Simulation summary

With r²SCAN+D3(BJ)-ATM, we obtain for hexagonal ZnBaOS (P6₃mc) a low-frequency dielectric constant of 11. With HISS, we obtain for AlB2-type MnB₂ (+1.12% shear, axes [11̄00] and [0001]) a total magnetic moment per atom of 0.0 μB/atom. Experiment gives unstrained MnB2 (AlB2 type, P6/mmm) a saturation moment per atom of 0.0633 μB.